- orthorhombic TaCuZn₂ [Cmmm]: r2SCAN unit-cell volume (8 atoms) 112.7 Å³, volume per atom 14.09 Å³
- monoclinic scandium sesquioxide [C2/m]: PBE unit-cell volume (20 atoms) 265.1 Å³